Computed values

Task: estimate the GGA-PBEsol result for Heusler AuCuZn2 in Fm-3m.
Answer: volume of the unit cell (16 atoms) 223.4 Å³

Task: estimate the r²SCAN result for Mg2Ag8In in Imm2.
Answer: cell volume V 405.9 Å³ and number of formula units Z 2

Q: What does r2SCAN+U give for Sr2CoZr2O7 in Cmcm?
A: The conventional cell volume (48 atoms) is 734.9 Å³.

Q: What does SevenNet-l3i5 (machine-learned potential) give for Na2Ta2O3S3 in R3?
A: The unit cell volume (hexagonal axes) is 500.2 Å³ and the number of atoms in the cell is 30.

Task: estimate the r²SCAN result for ScMg3Pd12 in P4/mmm.
Answer: unit cell volume (16 atoms) 245.3 Å³ and volume per atom 15.33 Å³

Task: estimate the GGA-PBE result for Be2NiN2 in P-3m1.
Answer: cell volume V 78.70 Å³, number of atoms in the cell 10 and volume per atom 7.870 Å³

Task: estimate the SevenNet-l3i5 (machine-learned potential) result for Cd3Zn2Se2S2Te in Imm2.
Answer: volume of the conventional unit cell (20 atoms) 536.5 Å³

Q: What does PET-MAD-S 1.6+D3(BJ) (machine-learned potential) give for ordered InP0.5As0.5 in P-4m2?
A: The unit-cell volume is 106.6 Å³ and the number of atoms in the cell is 4.

Task: estimate the r2SCAN+rVV10 result for La5PSe4 in I4/mmm.
Answer: unit cell volume 559.6 Å³ and number of atoms in the cell 20

Task: estimate the GGA-PBE result for ZrNb5N6 in R32.
Answer: unit-cell volume (hexagonal axes, Z = 3) 400.0 Å³ and volume per atom 11.11 Å³

Q: What does rigid-ion Morse (force field) give for ordered Mg0.6Zn0.4O in R-3m?
A: The unit cell volume (hexagonal axes) is 280.0 Å³ and the number of atoms in the cell is 30.

Task: estimate the PET-MAD-S 1.6 (machine-learned potential) result for Ba3SrAu4Sn4 in C2/m.
Answer: unit cell volume 743.5 Å³, number of formula units Z 2 and volume per atom 30.98 Å³